Simulation summary

Q: What does r²SCAN+rVV10 give for amorphous Hf75Al25 oxide (remark: a learned potential made the glass; this method failed its lab check; its conductivities tend to be low)?
A: The diffuson thermal conductivity (Allen-Feldman) at 300 K is 0.829 W/m-K and the thermal diffusivity at 300 K is 0.330 mm²/s.

Task: estimate the r²SCAN+rVV10 result for amorphous Ge23P7Se39S31 (remark: a learned potential made the glass; this method failed its lab check; its conductivities tend to be low).
Answer: diffuson thermal conductivity (Allen-Feldman) at 300 K 0.144 W/m-K and thermal diffusivity at 300 K 0.111 mm²/s

Q: What does r²SCAN+rVV10 give for a-Ge₇Sb₂₃Se₂₀S₅₀ (remark: a learned potential made the glass; this method failed its lab check; its conductivities tend to be low)?
A: The diffuson thermal conductivity (Allen-Feldman) at 300 K is 0.154 W/m-K and the thermal diffusivity at 300 K is 0.114 mm²/s.

Q: What does r²SCAN+rVV10 give for a-Zr₀.₉Al₀.₁O₁.₃N₀.₄₃₃ (remark: a learned potential made the glass; this method failed its lab check; its conductivities tend to be low)?
A: The diffuson thermal conductivity (Allen-Feldman) at 300 K is 1.03 W/m-K and the thermal diffusivity at 300 K is 0.419 mm²/s.

Q: What does r²SCAN+rVV10 give for a-Ge₃₀Sb₂₁S₄₉ (remark: a learned potential made the glass; this method failed its lab check; its conductivities tend to be low)?
A: The diffuson thermal conductivity (Allen-Feldman) at 300 K is 0.193 W/m-K and the thermal diffusivity at 300 K is 0.134 mm²/s.

Q: What does r²SCAN+rVV10 give for a-(Ga₂O₃)₀.₇₇(SnO₂)₀.₂₃ (remark: a learned potential made the glass; this method failed its lab check; its conductivities tend to be low)?
A: The diffuson thermal conductivity (Allen-Feldman) at 300 K is 0.897 W/m-K and the thermal diffusivity at 300 K is 0.347 mm²/s.

Q: What does r²SCAN+rVV10 give for amorphous Zr66Ti34 oxide (remark: a learned potential made the glass; this method failed its lab check; its conductivities tend to be low)?
A: The diffuson thermal conductivity (Allen-Feldman) at 300 K is 1.06 W/m-K and the thermal diffusivity at 300 K is 0.415 mm²/s.

Task: estimate the r²SCAN+rVV10 result for a-Ge₁₂Si₈Te₈₀ (remark: a learned potential made the glass; this method failed its lab check; its conductivities tend to be low).
Answer: diffuson thermal conductivity (Allen-Feldman) at 300 K 0.122 W/m-K and thermal diffusivity at 300 K 0.108 mm²/s

Q: What does r²SCAN+rVV10 give for a-Si₃₆As₂₈Se₃₆ (remark: a learned potential made the glass; this method failed its lab check; its conductivities tend to be low)?
A: The diffuson thermal conductivity (Allen-Feldman) at 300 K is 0.185 W/m-K and the thermal diffusivity at 300 K is 0.138 mm²/s.

Task: estimate the r²SCAN+rVV10 result for a-Si₃₄B₄₄C₂₂ (at.%, density 2.098 g/cm³) (remark: a learned potential made the glass; the alloy has partly unmixed; this method failed its lab check; its conductivities tend to be low).
Answer: diffuson thermal conductivity (Allen-Feldman) at 300 K 0.889 W/m-K and thermal diffusivity at 300 K 0.465 mm²/s

Task: estimate the r²SCAN+rVV10 result for a-B₄₀N₂₉H₃₁ (at.%, density 2.009 g/cm³) (remark: a learned potential made the glass; this method failed its lab check; its conductivities tend to be low).
Answer: diffuson thermal conductivity (Allen-Feldman) at 300 K 1.16 W/m-K and thermal diffusivity at 300 K 0.564 mm²/s

Task: estimate the r²SCAN+rVV10 result for amorphous Ge36In5Se59 (remark: a learned potential made the glass; this method failed its lab check; its conductivities tend to be low).
Answer: diffuson thermal conductivity (Allen-Feldman) at 300 K 0.179 W/m-K and thermal diffusivity at 300 K 0.128 mm²/s

Task: estimate the r²SCAN+rVV10 result for amorphous 69.9HfO₂·22.7Ta₂O₅·7.4ZrO₂ (remark: a learned potential made the glass; this method failed its lab check; its conductivities tend to be low).
Answer: diffuson thermal conductivity (Allen-Feldman) at 300 K 0.761 W/m-K and thermal diffusivity at 300 K 0.318 mm²/s

Task: estimate the r²SCAN+rVV10 result for a-Si₀.₆₆Al₀.₃₄O₀.₈₂₂N₀.₆₇₂ (remark: a learned potential made the glass; this method failed its lab check; its conductivities tend to be low).
Answer: diffuson thermal conductivity (Allen-Feldman) at 300 K 1.25 W/m-K and thermal diffusivity at 300 K 0.592 mm²/s

Q: What does r²SCAN+rVV10 give for amorphous Hf76La16Si8 oxynitride with 44% N (remark: a learned potential made the glass; this method failed its lab check; its conductivities tend to be low)?
A: The diffuson thermal conductivity (Allen-Feldman) at 300 K is 0.724 W/m-K and the thermal diffusivity at 300 K is 0.317 mm²/s.